| compound | space group | case | method | result |
|---|---|---|---|---|
| Cu3AlNi2O6 | C2/m | - | PBEsol+DMFT | largest lasting magnetic moment of any d shell in the paramagnetic regime 1.667 μ_B; maximum instantaneous local moment of a d shell 1.776 μ_B |
| C8H16N6NiO4 | P2_1/c, #14 | - | r2SCAN+rVV10 | N–H nearest-neighbor distance 1.01 Å; C–H nearest-neighbor distance 1.09 Å; C–N nearest-neighbor distance 1.31 Å; C–O nearest-neighbor distance 1.35 Å; Ni–N nearest-neighbor distance 1.85 Å |
| CoGeNS2 | C2/m | - | r2SCAN+rVV10 | density ρ 4.96 g cm⁻³; decomposition energy ΔE_d (compound minus competing phases) 201 meV atom⁻¹; atomisation energy per atom 4.21 eV per atom |
| Sn3Te4 | R-3m, #166 | V_{Sn} (q = 0), under tin-rich conditions | r²SCAN | formation energy E_f 0.7 eV |